Computed values

When MnSe (P63/mmc) is calculated with DFT (PBEsol) (remark: not the ground state), the volume of the unit cell (Z = 2) is 70.23 Å³. When brucite (MDH) is calculated with rVV10, the volume of the unit cell (Z = 1) is 40.95 Å³. When NbMo$_5$ (No. 123) is calculated with DFT (PBEsol), the volume of the unit cell (Z = 1) is 93.91 Å³. When NbMoSn2 (Pmma) is calculated with r2SCAN meta-GGA, the volume of the unit cell is 2038 Å³ and the number of formula units Z is 20.